{"formula": "In2AuAg2Sb2", "sg": "P-1", "xc": "DFT-r2SCAN", "average bond length from Ag to its 7 closest atoms [angstrom]": 2.894}